Simulation summary

DFT-r2SCAN run on NbTiVSi6 (Fmm2) finished: volume of the conventional unit cell = 497.2 Å³, number of formula units Z = 4
DFT-r2SCAN run on Pr2(CN2)NBr (Cmmm) finished: cell volume (28 atoms) = 511.8 Å³
DFT-HSE06 run on CeSn7O16 (P21/c) finished: unit cell volume (48 atoms) = 595.2 Å³
DFT-HSE06 run on Na3AuS2 (R32) finished: conventional cell volume (hexagonal axes, 18 atoms) = 537.9 Å³
DFT-PBEsol run on LiTh2N3 (Immm) finished: cell volume = 169.6 Å³, number of atoms in the cell = 12
DFT-r2SCAN run on Zr6CrAs2 (P-62m) finished: volume of the unit cell = 176.7 Å³, number of formula units Z = 1
DFT-r2SCAN run on NaF2 (I4/mmm) finished: cell volume (6 atoms) = 73.02 Å³
DFT-r2SCAN run on wurtzite AlN finished: volume of the unit cell (4 atoms) = 41.60 Å³
DFT-r2SCAN run on Ru (Im-3m) finished: cell volume = 27.98 Å³, number of atoms in the cell = 2
DFT-r2SCAN run on ZrCo3Ge3 (C2/m) finished: volume of the unit cell = 760.5 Å³, number of atoms in the cell = 56
r2SCAN+SOC run on Ta3Ru (Pm-3n) finished: cell volume (Z = 2) = 135.2 Å³
PET-MAD-S 1.6 (machine-learned potential) run on TaMo5 (C2/m) finished: cell volume = 193.0 Å³, number of formula units Z = 2
r2SCAN+U run on TiVO3 (R-3) finished: volume of the unit cell (hexagonal axes) = 314.7 Å³, number of formula units Z = 6
DFT-PBEsol run on AuAlS2 (R-3m) finished: cell volume (hexagonal axes, 12 atoms) = 228.8 Å³, volume per atom = 19.06 Å³
DFT-HSE06 run on GaAl3N2Sb2 (P3m1) finished: volume of the unit cell = 142.8 Å³, number of formula units Z = 1
DFT-r2SCAN run on HfScCoNi (Amm2) finished: cell volume = 126.3 Å³, number of formula units Z = 2
DFT (LDA) run on Ca2HgO2Cl2 (C2/m) finished: unit cell volume (Z = 2) = 267.2 Å³, volume per atom = 19.09 Å³
AM05 run on MnP-type PtSi finished: unit cell volume (8 atoms) = 118.2 Å³
DFT (LDA) run on ZrSeTe (P63mc) finished: unit cell volume (6 atoms) = 157.6 Å³, volume per atom = 26.26 Å³
DFT-r2SCAN run on Al3Ga5As8 (Cm) finished: volume of the unit cell = 729.6 Å³, number of formula units Z = 2, volume per atom = 22.80 Å³
MS0 run on TaVMn4Ga2 (I4/mmm) (remark: doubtful) finished: conventional cell volume = 203.3 Å³, number of atoms in the cell = 16, volume per atom = 12.71 Å³
DFT-r2SCAN run on AgNiSn (P42/mmc) finished: cell volume V = 108.8 Å³, number of atoms in the cell = 6
DFT-r2SCAN run on CsCl-type NpAs finished: volume of the unit cell (2 atoms) = 45.92 Å³, volume per atom = 22.96 Å³
r2SCAN+rVV10 run on Sr4AsS2 (Cmmm) finished: unit-cell volume (Z = 2) = 460.2 Å³, volume per atom = 32.87 Å³